DFT results

| Crystal | Symmetry | Functional | Result |
|---|---|---|---|
| RbMgNaTe2 | I-4m2 | PET-MAD-S 1.6 (machine-learned potential) | volume of the conventional unit cell 348.4 Å³; number of formula units Z 2 |
| In3Ga3SeS2Te3 | P1 | r2SCAN+D3(BJ) | unit cell volume 342.1 Å³; number of formula units Z 1 |
| zinc aluminum antimonide Zn3AlSb3 | C2, no. 5 | r2SCAN+rVV10 | unit cell volume 2846 Å³; number of atoms in the cell 112 |
| cesium holmium cadmium telluride CsHoCdTe3 | Cmcm, no. 63 | r2SCAN+rVV10 | unit cell volume 878.4 Å³; number of formula units Z 4; volume per atom 36.60 Å³ |